Simulation summary

We ran DFT (r2SCAN) on Th2URe2 (P4/mbm) and found that its net magnetic moment is 0.00 μB per formula unit.